Calculated properties

r²SCAN + spin-orbit coupling gives p-type conduction in LaHO (space group No. 129) a Seebeck coefficient α for a doping density of 1e+18/cm³ at 900 K of 656 μV K⁻¹, a Seebeck coefficient α for a doping density of 1e+19/cm³ at 900 K of 458 μV K⁻¹ and a Seebeck coefficient α for a doping density of 1e+20/cm³ at 900 K of 264 μV K⁻¹.
DFT (LDA) gives anatase TiO2 (space group No. 141) a highest zone-centre mode frequency (LO/TO splitting included) of 864 1/cm.
PET-OMat-S (machine-learned potential) predicts that CoNiSn2 (space group No. 164) has a heat of formation of -0.1 eV per atom.
HISS predicts that the (100) facet of Zn3STe2 (space group No. 44) (d_slab = 12.4 Å) has a surface ionisation energy of 6.3 eV.
PET-OMAD-S (machine-learned potential) predicts that CaGaSiN (space group No. 129) has a minimum optical phonon frequency ω_min at the Γ point (imaginary modes negative) of 42.41 1/cm.
DFT-r2SCAN predicts that Fe2Co (space group I4/mmm) has a 11 component of the elastic stiffness tensor in Voigt notation of 294 GPa, a 12 component of the elastic stiffness tensor in Voigt notation of 153 GPa, a 13 component of the elastic stiffness tensor in Voigt notation of 148 GPa, a 33 component of the elastic stiffness tensor in Voigt notation of 279 GPa, a 44 component of the elastic stiffness tensor in Voigt notation of 137 GPa and a 66 component of the elastic stiffness tensor in Voigt notation of 143 GPa.
rSCAN predicts that Mg4CdBeS3Te3 (space group No. 8) (remark: doubtful: it includes the strain energy of another functional's geometry) has an energy relative to the composition-weighted average of Cd5BeS3Te3 and Mg5BeS3Te3 in their Cm forms of 12.32 meV atom⁻¹.
PET-OMAD-S (machine-learned potential) gives SrCaAg2AsP (space group No. 164) (periodic 2/2 multilayer) a bulk modulus B of 60 GPa.
DFT-r2SCAN gives Ti4AuC2S (space group No. 187) a N(E) within ~0.2 eV of EF of 0.596 states/eV per atom.
r²SCAN+U gives ZnFe(O2)F5 (space group No. 74) a maximum phonon frequency of 1626 1/cm.
DFT-PBEsol gives Co4Mo3 (space group No. 139) (remark: doubtful) a N(E) within ~0.2 eV of EF of 1.104 states/eV per atom.
DFT-r2SCAN predicts that PdIn5 (space group No. 51) has a 400–700 nm absorption cross section per volume of a sphere in water in the small-particle limit of 7.7 μm²/μm³ and a 700–1350 nm absorption cross section per volume of a sphere in water in the small-particle limit of 1.8 μm²/μm³.
DFT-r2SCAN predicts that NiRh4Ge2 (space group No. 166) has a bulk modulus B of 208 GPa.
r²SCAN+rVV10 gives Cu2InTe2S (space group No. 9) a DOS-weighted average of E − EF over occupied Te 5s states of -11.36 eV, a Te 5p electron count per atom (filled states) of 4.5, a DOS-weighted average of E − EF over occupied Te 5p states of -2.87 eV, a S 3p electron count per atom (filled states) of 4.8 and a DOS-weighted average of E − EF over occupied S 3p states of -3.84 eV.
DFT-r2SCAN predicts that an Au(Hg) center (site 3 of 3) in Hg3Zn3SeTe5 (space group No. 6) (substituted fraction x = 1/6) has a ΔE_sub of 0.7 eV.
DFT-r2SCAN predicts that Sc3Co2Cu (space group No. 123) has an interband ε2 at 3 eV of 13 and an interband ε2 at 5 eV of 8.2.
DFT-r2SCAN gives La2IrZnC (space group No. 123) a CIELAB lightness of 79, a CIELAB a* of 0.00, a b* (CIELAB color) of 9 and a C* value in CIELAB color space of 9.
DFT-r2SCAN predicts that Li2BaBe4O6 (space group No. 130) (300 K) has a frequency at 50% cumulative lattice thermal conductivity for 100 nm grains of 86 1/cm and a frequency at 90% cumulative lattice thermal conductivity for 100 nm grains of 407 1/cm.
DFT-r2SCAN gives the (112) surface of Ba3InSe4Cl (space group I4/mcm) a surface ionisation energy of 5.5 eV.
DFT-r2SCAN gives Y2Ta2C3 (space group C2/m) (remark: metallic, and in good metals electrons carry most of the heat) a bulk-to-shear modulus ratio of 1.70, a longitudinal sound velocity vL of 5.64 km s⁻¹, a sound velocity vT (shear mode) of 3.24 km s⁻¹, a mean sound speed of 3.60 km s⁻¹, a Debye temperature θD of 428 K and a κph,min of 1.1 W/(m·K).
DFT-r2SCAN predicts that Ag3Cu3P2S8 (space group No. 1) (remark: signs depend on the cell's orientation) has a NLO coefficient d22 of 5.31 pm/V, a NLO coefficient d16 of -2.18 pm/V, a NLO coefficient d33 of 1.95 pm/V and a NLO coefficient d14 of 0.43 pm/V.
r²SCAN + spin-orbit coupling predicts that n-type conduction in Ca3SbAs (space group No. 59) (remark: The undoped crystal's own electrons and holes change the coefficient by 10 μV/K or more up to 10¹⁸ per cm³ at 900 K, and the second set's often at heavier doping and lower temperature too. Those values hang on the gap, and on giving electrons and holes the same relaxation time. r2SCAN usually makes a gap too narrow. HSE06 gives these bands a gap of 1.19 eV) has a peak thermoelectric power factor per relaxation time at 300 K of 15 ×10¹⁰ W/(m K² s), a peak thermoelectric power factor per relaxation time at 600 K of 36 ×10¹⁰ W/(m K² s) and a peak thermoelectric power factor per relaxation time at 900 K of 52 ×10¹⁰ W/(m K² s).
DFT-HSE06 gives Tl2Ag3(PO4)3 (space group No. 15) a calculated minimum direct band gap of 2.10 eV, a calculated Eg^SOC of 2.05 eV and a calculated smallest same-k valence-to-conduction gap with SOC of 2.05 eV.
DFT-r2SCAN predicts that CuIn4SnS8 (space group No. 160) has a 400–700 nm absorption cross section per volume of a sphere in water in the small-particle limit of 4.7 μm²/μm³ and a 700–1350 nm absorption cross section per volume of a sphere in water in the small-particle limit of 2.6 μm²/μm³.
r²SCAN + spin-orbit coupling predicts that mu-Mo6Co7 has a spin part of the magnetisation of 0.81 T.
DFT-r2SCAN predicts that Ta4WMo (space group P4/mmm) has a Tc (μ* = 0.10) of 4.5 K and a Tc (μ* = 0.16) of 2.2 K.
WC predicts that a (10-10) slab of Sc3NiAl3Si2 (film thickness ~11 Å, plane indexed on the ordered lattice, Y replacing the outermost Sc atoms) has a N(E) within ~0.2 eV of EF of 0.318 states/eV per atom.
r²SCAN with HSE06 band edges gives a Tb(Ca) center in CaMgSi (space group No. 62) (under the most favorable growth conditions for the defect) an E_form at the VBM (q = +1) of 0.21 eV and an E_form at the VBM (q = 0) of 0.49 eV.
DFT-r2SCAN gives CdP2H (space group P21/c) a bulk modulus B of 38 GPa.
DFT-PBEsol predicts that RbRaF6 (space group Pm-3) (-2% uniaxial strain along [001]) has a N(E) within ~0.2 eV of EF of 1.355 states/eV per atom, a ΔE vs. the undeformed cell of 0.603 meV atom⁻¹ and an axial stress under uniaxial loading (tensile positive) of -0.613 GPa.
r²SCAN+rVV10 predicts that ZrAs2Se (space group No. 99) has an energy of exfoliation of 20.4 meV Å⁻², an energy per atom required to isolate a layer from the bulk of 67 meV atom⁻¹, a density of states D(EF) of the free-standing layer of 0.16 per eV per atom, a vacuum level difference between the two sides of the monolayer of 0.15 eV and a geometric thickness of one layer (without vdW radii) of 3.33 Å.
DFT-r2SCAN predicts that CaScHfPt2 (space group No. 119) has a bare conduction-electron plasma energy Ep of 3.24 eV, a smallest principal Drude plasma energy ħω_p of 3.16 eV, an energy of the lowest plasmon mode of 12.31 eV, a solar absorptance of an opaque sample of 51 %, a visible light transmittance of a 10 nm film of 35 % and a width of the photon-energy range with hyperbolic dispersion of 0.00 eV.